First-principles data

[r2SCAN shifted to the HSE06 gap] PtTlNaO4 in Imma, No. 74: refractive index along the a axis at 589 nm = 2.47, b-axis refractive index at 589 nm = 2.33, index of refraction along c at a wavelength of 589 nm = 2.43
[DFT (r2SCAN)] Ru2Bi4O11 in P-1, No. 2, (001) surface, half a layer of O termination above O: surface energy per unit area = 0.5 J/m^2
[r2SCAN+rVV10 and r2SCAN] potassium tetrabromoplatinate(II) in P4/mmm, No. 123: electron Fröhlich parameter αe = 3.45, polaronic binding energy of a conduction electron = 59 meV, polaron-renormalized electron effective mass = 1.8 m0, average ħω_LO = 16 meV
[vdW-DF3-opt2] rhombohedral barium titanate, +1.5% [11-20] uniaxial strain: energy difference ΔE with respect to the unstrained lattice = 1.224 meV/atom, uniaxial stress (tension positive) = 2.126 GPa
[DFT (r2SCAN)] Zn2SrF7 in Cmmm, No. 65: cell volume per atom = 12 Å^3/atom
[r2SCAN+rVV10] BaP3 in P21/c: conduction-band effective mass = 0.96 m0
[r2SCAN + spin-orbit coupling] Mn2YSe4 in Cmcm, No. 63: yttrium orbital moment m_orb for S ∥ a = -0.002 μB, μ_orb of Y (spins ∥ c) = -0.002 μB
[DFT (r2SCAN)] Pt3Rh3Ru2 in Immm, No. 71: main component Vzz of the EFG tensor at Ru = -1.83 ×10²¹ V/m², Ru quadrupolar asymmetry parameter ηQ = 0.03, abs(CQ) for Ru = 20.4 MHz, highest nuclear quadrupole resonance frequency of ruthenium = 6.11 MHz